Simulation summary

Cu3Sn [No. 194] by r²SCAN+rVV10 => cell volume V (8 atoms) 110.7 Å³, volume per atom 13.84 Å³
ilmenite-type ZnGeO3 by DFT-r2SCAN => volume of the conventional unit cell (hexagonal axes) 295.8 Å³, number of formula units Z 6
CsLi3F4 [No. 190] by DFT-r2SCAN => cell volume V (16 atoms) 245.0 Å³, volume per atom 15.31 Å³
MnFe3Te4 [No. 111] by SevenNet-0 (machine-learned potential) => cell volume V 215.9 Å³, number of atoms in the cell 8
Fe6InSi [No. 187] by r²SCAN-L => unit cell volume 100.7 Å³, number of atoms in the cell 8, volume per atom 12.59 Å³
In3BP3As [No. 38] by OFR2 => unit cell volume (Z = 2) 356.6 Å³
K2O2 [No. 142] by DFT-PBE => unit-cell volume (Z = 8) 640.6 Å³, volume per atom 20.02 Å³
Sc3NiCu2 [Cmmm] by DFT-r2SCAN => unit cell volume 197.8 Å³, number of formula units Z 2, volume per atom 16.48 Å³